Computed values

PET-OMAD-S (machine-learned potential) run on orthorhombic CrB finished: lowest zone-center optical phonon frequency (negative if imaginary) = 285.6 1/cm, directionally averaged linear coefficient of thermal expansion (CTE) at 300 K = 6.159 ppm/K, macroscopic Grüneisen parameter at 300 K = 1.478, Cp(300 K) = 34.04 J/(mol K), S(298.15 K) = 26.44 J/(mol K) [lab value: linear thermal expansion coefficient = 12.3 10⁻⁶/K (300 to 1300 K), heat capacity = 35.84 J/(mol K) (298.16 K), standard entropy = 24.1 J/(mol K) (298 K)]
PBEsol+DMFT run on SnVS4 (space group R3m), same cell size and shape as SnMoS4 finished: Sommerfeld parameter γ = 20.124 mJ/(mol K²)